Simulation summary

Crystal & Space group & Case & Functional & Remark & Result & experiment \\
\hline
hcp Au & - & +0.5% [112̄0] uniaxial strain & DFT (PBEsol) & - & lowest zone-center optical phonon frequency (negative if imaginary) 38.59 cm-1 & - \\
Ga₀.₁₈₇₅In₀.₈₁₂₅Sb/InSb₀.₉₃₇₅As₀.₀₆₂₅ heterojunction, strained to InSb (110) & - & - & HSE06 + SOC & a layer has next to no gap & conduction band lineup (second layer measured from the first layer) -0.021 eV; valence band lineup (first layer measured from the second layer) 0.047 eV; calculated band gap of the first layer -0.073 eV; calculated band gap of the second layer -0.047 eV & - \\
Fe₂Ga₃Ti₃ & #189 & - & DFT (r2SCAN) & - & hyperbolic window width 0.00 eV; mean imaginary part of the interband dielectric function from 800 to 2500 nm 41 & - \\
Se substituting for N at the AlN/GaN(0001) heterointerface & - & 2.85×10¹⁴/cm² & hybrid DFT (HSE06) & - & E_rel (N site, GaN interior, main interface site = 0) 0.00 eV; relative energy E_rel at the nitrogen site in the 4th atomic plane of GaN (main interface site as reference) 0.00 eV; solute energy relative to the main interface site (substituted for N, second atomic layer on the GaN side) 0.07 eV; E_rel (N site, AlN interior, main interface site = 0) 0.74 eV & - \\
PSeTh(102) surface & #129 & top layer ThP, then 2 Se & DFT (r2SCAN) & - & work function Φ 3.6 eV & - \\
AtCsO₆Pt & #149 & - & DFT (r2SCAN) & - & electron density-of-states effective mass 4.6 m0; Nc at 300 K 2.5e+20 cm^-3; energy of the next conduction band above the lowest one 1.58 eV; hole effective mass 4.6 m0; hole density-of-states effective mass 11 m0; valence band effective density of states Nv at 300 K 9.4e+20 cm^-3 & - \\
CaGaIr & #62 & - & DFT (r2SCAN) & - & unscreened Drude ħω_p 3.90 eV; smallest principal Drude plasma energy ħω_p 3.16 eV; lowest volume plasmon energy Ep 14.02 eV; absorptance averaged over the solar spectrum in the opaque limit 42 %; luminous transmittance T_lum for a 10 nm thin film 21 %; hyperbolic window width 0.00 eV & - \\
hexagonal Ge₂Sb₂Te₅(0001) surface & - & - & r2SCAN+D4 & - & γ_surf 0.1 J/m^2 & - \\
CuNi₂Se₄ & #227 & - & DFT (r2SCAN) & - & unscreened Drude ħω_p 2.95 eV; lowest volume plasmon energy Ep 19.75 eV; negative of the ratio of the real to the imaginary part of the permittivity at 633 nm 0.07; absorptance averaged over the solar spectrum in the opaque limit 45 %; luminous transmittance T_lum for a 10 nm thin film 31 %; mean imaginary part of the interband dielectric function from 800 to 2500 nm 27 & - \\
AsBa₄Cl₂Sb & #10 & - & r2SCAN+rVV10 & - & energy above hull (E_hull) 47 meV per atom; atomization energy per atom 4.14 eV/atom; calculated density 4.52 g/cm3; ΔEf with SOC -1.972 eV/atom & - \\
a-GeAsTe (atomic ratio Ge:As:Te = 27:19:54) & - & - & r2SCAN+rVV10 & a learned potential made the glass & average As Born effective charge Z* 0.52 e; average Ge Born effective charge Z* 2.01 e; average Te Born effective charge Z* -1.16 e & - \\
Cs₂Po₄Pt₃ & #69 & - & r2SCAN+rVV10 & - & average atomic basin volume of cesium from Bader analysis 38.4 Å³; average atomic basin volume of platinum from Bader analysis 26.7 Å³; average atomic basin volume of polonium from Bader analysis 39.0 Å³ & - \\
AlNiPd₂ & #139 & - & DFT (r2SCAN) & - & average atomic basin volume of palladium from Bader analysis 17.9 Å³; average atomic basin volume of nickel from Bader analysis 11.4 Å³; average atomic basin volume of aluminum from Bader analysis 6.3 Å³ & - \\
Br₈Cd₂PdRb₂ & #12 & - & r2SCAN+rVV10 & - & energy above hull (E_hull) 36 meV per atom; atomization energy per atom 2.77 eV/atom; calculated density 4.85 g/cm3 & - \\
fluorite-type CoSi₂ & - & - & r2SCAN+rVV10 & - & a-axis length 5.307 Å & a = 5.36 Å (fluorite, 298 K) \\
epsilon-CW₂ & - & - & PBEsol + SOC & - & Drude plasma frequency 4.5 eV; Fermi velocity vF (rms) 0.41 ×10⁶ m/s; electron–phonon coupling-weighted log-average phonon energy ħω_log 17 meV; ħω̄_2 32 meV; product λ⟨ω²⟩ of electron-phonon coupling strength and mean-square phonon energy 940 meV²; energy below which phonons contribute 50% of the EPC constant λ 15 meV & - \\
Mn₂S₄Si olivine & - & - & DFT (r2SCAN) & - & Néel temperature 119 K; mean-field ordering temperature 201 K; Curie–Weiss temperature -318 K; magnon energy bandwidth 31 meV; fastest spin-wave speed 6.8 km s⁻¹ & - \\
Co₂FeSi & #225 & - & DFT (r2SCAN) & - & spectral reflectance R(λ) at 450 nm 60 %; spectral reflectance R(λ) at 550 nm 62 %; spectral reflectance R(λ) at 633 nm 51 %; spectral reflectance R(λ) at 650 nm 48 % & - \\
B₁₂BaY & #123 & - & DFT (r2SCAN) & - & elastic constant C11 454 GPa; elastic constant C12 24.1 GPa; elastic constant C13 22.5 GPa; elastic constant C33 450 GPa; elastic constant C44 72.4 GPa; elastic constant C66 84.7 GPa & - \\
KMgZnCl5 & C2/c & - & r2SCAN+rVV10 & - & energy above hull (E_hull) 9 meV per atom; atomization energy per atom 3.33 eV/atom; calculated density 2.55 g/cm3 & - \\
CoO₈S₂ & #1 & - & r2SCAN+U & - & K0 32 GPa & - \\
MgO₃Si ilmenite & - & - & SCAN+rVV10 & - & formation enthalpy -3.1 eV/atom & formation enthalpy -1486.6 kJ/mol (ilmenite, 298.15 K) \\
zircon-type NbBO₄(110) with a monoclinic ZrO₂(110) overlayer & - & - & r2SCAN+rVV10 with HSE06 band edges & - & valence band lineup (film measured from the substrate) 1.79 eV; conduction band lineup (film measured from the substrate) 2.69 eV & - \\
Bi₄CsF₁₃ & #82 & - & DFT (r2SCAN) & - & mean net atomic charge of Cs from Bader analysis 0.94 e; mean net atomic charge of Bi from Bader analysis 2.27 e; mean net atomic charge of F from Bader analysis -0.77 e & - \\